Calculated properties

non-crystalline (SiO₂)₀.₇₉₅(Na₂O)₀.₂₀₅ by r2SCAN+rVV10 (remark: a learned potential made the glass) -> electronic dielectric constant 2.20, static dielectric constant 5.59